First-principles data

Mg₂LaTaO₆ [R-3, No. 148], +2% uniaxial strain along [11-20]
functional: AM05
remark: doubtful
electron effective mass: 1.08 electron masses

CsRb₂Sb₂Cl₉ [P-3m1, No. 164]
functional: r²SCAN+rVV10
electron effective mass: 0.78 electron masses